DFT results

Formula & Symmetry & Case & Functional & Remark & Result \\
\hline
L10 TaIr & - & - & HSE06 & doubtful: it includes the strain energy of another functional's geometry & formation enthalpy -0.73 eV atom⁻¹ \\
Ca3N2 & C2/m & at 300 K & r2SCAN & - & κ$_{L}$ along a 3.0 W/mK; lattice thermal conductivity κ$_{l}$ in the b direction 3.5 W/mK; κ$_{L}$ along c 2.4 W/mK \\
ZrTeBrI & R3m, No. 160 & - & PET-OMat-S+D3(BJ) (machine-learned potential) & doubtful: the cell is unstable against strain in DFT & C$_{11}$ 49.62 GPa; C$_{12}$ 82.79 GPa; C$_{13}$ 14.49 GPa; C$_{33}$ 26.54 GPa; C$_{44}$ 7.24 GPa \\
Mo$_{10}$B$_{4}$AsP & I422, No. 97 & uniaxial strain ∥ [100]: -2% & PBEsol & - & V/N 12.3 A^3/atom \\
Sr2GdOsO6 & P21/c & - & r2SCAN & - & average QTAIM atomic volume of Sr 16.6 Å^3; average QTAIM atomic volume of Gd 14.0 Å^3; average QTAIM atomic volume of Os 10.7 Å^3; average QTAIM atomic volume of O 13.8 Å^3 \\
Cd3BeO4 & Pmn21 & - & r2SCAN & - & linear pressure coefficient of E$_{g}$ 5.6 meV/GPa; calculated V(dE_g/dV) -0.72 eV; calculated logarithmic volume derivative of the minimum direct bandgap -0.72 eV; bulk modulus 129 GPa \\
MgSO$_{4}$ & Pmn2$_{1}$, No. 31 & - & r2SCAN & - & conduction-band effective mass 0.50 m_0 \\
Ca$_{2}$InGa$_{7}$ & P$\bar{4}$m2, No. 115 & - & r2SCAN & - & magnitude of the In quadrupole coupling constant 164 MHz; highest nuclear quadrupole resonance frequency of indium 27.4 MHz \\
Pu$_{2}$AsO$_{2}$ & P$\bar{3}$m1, No. 164 & - & r2SCAN & - & density of states at the Fermi level 0.84 per eV per atom \\
CoV2S6 & C2/m & at 300 K & r2SCAN+rVV10 & - & median group speed of heat-carrying modes in the direction of best heat conduction 2.7 km/s; median τ of heat-carrying phonons along the κ$_{max}$ direction 12 ps \\
Sc$_{2}$RuPd & Fm$\bar{3}$m, No. 225 & - & OFR2 & - & DOS within ~0.2 eV of E$_{F}$ 0.347 states/eV per atom; Fermi velocity averaged over the Fermi surface 4.882 10⁵ m/s \\
Pd2AgBi & P4/mmm & - & r2SCAN & - & bare Drude plasma energy 5.07 eV; lowest principal unscreened plasma frequency 4.94 eV; LSPR quality factor −ε′/ε″ (λ = 633 nm) 0.21; solar-weighted absorptance of an optically thick sample 36 %; luminous transmittance of a 10 nm thick film 21 %; width of the energy range where the principal components of Re ε differ in sign 0.00 eV \\
La$_{2}$AuGe & P4/mmm, No. 123 & (110) slab, 7.7 Å thick layer & HSE06 & - & E$_{vac}$ − E$_{F}$ 3.44 eV \\
Ag$_{7}$Au$_{2}$In$_{2}$Sn & Imm2, No. 44 & - & r2SCAN & - & volume-normalised absorption cross-section of a small spherical particle in water over 400–700 nm 18 μm²/μm³; volume-normalised absorption cross-section of a small spherical particle in water over 700–1350 nm 2.8 μm²/μm³ \\
NaNpO$_{3}$ & Cc, No. 9 & - & r2SCAN & - & formation enthalpy -2.93 eV atom⁻¹ \\
Pt$_{3}$AuAs$_{8}$ & R$\bar{3}$, No. 148 & - & r2SCAN & - & smallest arsenic–arsenic separation d$_{min}$ 2.43 Å; NN Pt–As separation 2.51 Å; NN Au–As separation 2.59 Å \\
Mg$_{2}$NaInSe$_{4}$ & Cm, No. 8 & - & r2SCAN & - & V/N 28.1 A^3/atom \\
Cd$_{4}$SiS$_{6}$ & Cc, No. 9 & positive charge carriers (holes) & r2SCAN + spin-orbit coupling & - & thermoelectric power at room temperature and a carrier density of 1e+18 cm⁻³ 595 μV K⁻¹; thermoelectric power at room temperature and a carrier density of 1e+19 cm⁻³ 399 μV K⁻¹; thermoelectric power at room temperature and a carrier density of 1e+20 cm⁻³ 216 μV K⁻¹; thermoelectric power at room temperature and a carrier density of 1e+21 cm⁻³ 87 μV K⁻¹ \\
Hf3SnSe8 & R-3m & - & rev-vdW-DF2 & - & DOS within ~0.4 eV of E$_{F}$ 0.225 states/eV per atom \\
P6$_{3}$/mmc MoTe$_{2}$(0001) deposited on R$\bar{3}$m RbLuS$_{2}$(10$\bar{1}$1), coincidence cell 2 & - & - & r2SCAN+rVV10 with HSE06 band edges & - & VBM of MoTe$_{2}$ relative to RbLuS$_{2}$ 0.391 eV; CBM of MoTe$_{2}$ relative to RbLuS$_{2}$ -1.63 eV \\
LiSrMoF$_{6}$ & P312, No. 149 & - & HSE06 & - & calculated energy gap 4.57 eV \\
Ti5Fe4Ga & P4/mmm & - & r2SCAN & - & formation enthalpy -0.28 eV atom⁻¹ \\
AgSeS & P2/m, No. 10 & - & r2SCAN & - & elastic stiffness constant C$_{46}$ -0.6 GPa \\
Na$_{2}$CoTeO$_{6}$ & Cc, No. 9 & - & r2SCAN+U & - & 3d orbital population per Co atom (occupied states) 6.9; occupied Co 3d band centre relative to the VBM -3.13 eV; 5s orbital population per Te atom (occupied states) 0.7; occupied Te 5s band centre relative to the VBM -9.10 eV; 5p orbital population per Te atom (occupied states) 1.2; occupied Te 5p band centre relative to the VBM -5.07 eV \\